DFT results

According to HSE06 + SOC, n-type conduction in As1 Cs1 F6 (space group No. 148) has a Seebeck coefficient at 900 K (doping 1e+18 per cm³) of -608 μV/K, a Seebeck coefficient at 900 K (doping 1e+19 per cm³) of -410 μV/K, a Seebeck coefficient at 900 K (doping 1e+20 per cm³) of -220 μV/K and a Seebeck coefficient at 900 K (doping 1e+21 per cm³) of -68 μV/K.